ScInSe3 in Fddd was studied in HSE06 hybrid DFT, where its conventional cell volume (Z = 16) equals 2036 Å³.

ZnSc2In intermetallic in Pmmm, No. 47 was studied in HSE06 hybrid DFT, where its conventional cell volume equals 82.04 Å³ and its number of atoms in the cell equals 4.

Within vdW-DF3-opt2, Ba2SrCd2 intermetallic in P-3m1, No. 164 is found to have a conventional cell volume of 203.1 Å³ and a number of atoms in the cell of 5.

yttrium aluminum boride (YAlB4) in Pbam, No. 55 was studied in r2SCAN meta-GGA, where its conventional cell volume (Z = 4) equals 244.8 Å³.

Within HSE06 hybrid DFT, radium bismuth tantalum oxide (Ra2BiTaO6) in R-3, No. 148 is found to have a conventional cell volume (hexagonal axes) of 486.0 Å³, a number of formula units Z of 3 and a volume per atom of 16.20 Å³.

Hf2GeSi in Amm2, No. 38 was studied in r2SCAN meta-GGA, where its conventional cell volume equals 139.5 Å³ and its number of formula units Z equals 2.

Within r2SCAN meta-GGA, Sr2CuGe2O7 in P-421m is found to have a conventional cell volume (24 atoms) of 358.4 Å³.

Within r2SCAN+D4, MoTeSe in P-3m1 is found to have a conventional cell volume (Z = 2) of 139.5 Å³.

Within MACE-MPA-0 (machine-learned potential), barium strontium bismuth oxide (BaSrBi2O5) in Pnma, No. 62 is found to have a conventional cell volume of 789.0 Å³, a number of atoms in the cell of 36 and a volume per atom of 21.92 Å³.

Ag2B in Immm was studied in HSE06 hybrid DFT, where its conventional cell volume (Z = 2) equals 88.45 Å³.

tetradymite Bi2Te2S in R-3m was studied in r2SCAN meta-GGA, where its conventional cell volume (hexagonal axes, Z = 3) equals 499.8 Å³ and its volume per atom equals 33.32 Å³.

YCrSbO6 in P-31c, No. 163 was studied in r2SCAN+U, where its conventional cell volume (18 atoms) equals 219.6 Å³ and its volume per atom equals 12.20 Å³.

post-perovskite CaRhO3 was studied in r2SCAN meta-GGA, where its conventional cell volume (Z = 4) equals 223.0 Å³.

SiSe in Cmc21 was studied in rev-vdW-DF2, where its conventional cell volume (8 atoms) equals 194.3 Å³.

TaVW2 intermetallic in Pmmm, No. 47 was studied in vdW-DF, where its conventional cell volume equals 65.61 Å³ and its number of formula units Z equals 1.

bixbyite In2O3 in Ia-3, No. 206 was studied in DFT (PBE), where its conventional cell volume (Z = 16) equals 1089 Å³.

lanthanum nitride (LaN2) in Fm-3m, No. 225 was studied in rMS-RPBEl, where its conventional cell volume (12 atoms) equals 199.3 Å³.

PuNi3-type ThFe3 was studied in r2SCAN meta-GGA, where its conventional cell volume (hexagonal axes, Z = 9) equals 589.3 Å³ and its volume per atom equals 16.37 Å³.

Within SevenNet-l3i5 (machine-learned potential), NbSF2 in P4/mmm, No. 123 is found to have a conventional cell volume (Z = 1) of 81.55 Å³.

nickel selenide (Ni2Se) in Cmcm, No. 63 was studied in r2SCAN+rVV10, where its conventional cell volume (12 atoms) equals 184.1 Å³ and its volume per atom equals 15.34 Å³.

Within optB88-vdW, MgHf2Pt4Zn in R-3m is found to have a conventional cell volume (hexagonal axes) of 406.4 Å³ and a number of atoms in the cell of 24.

MgLi2SiS4 in Aem2 was studied in PET-OMat-S (machine-learned potential), where its conventional cell volume equals 672.6 Å³, its number of atoms in the cell equals 32 and its volume per atom equals 21.02 Å³.

Within mBEEF, Mg3HfTi2Ir3Al3 in Imm2, No. 44 is found to have a conventional cell volume of 364.2 Å³ and a number of formula units Z of 2.

Within DFT (PBE), Cu2PtNi intermetallic in P3m1, No. 156 is found to have a conventional cell volume (4 atoms) of 51.74 Å³ and a volume per atom of 12.94 Å³.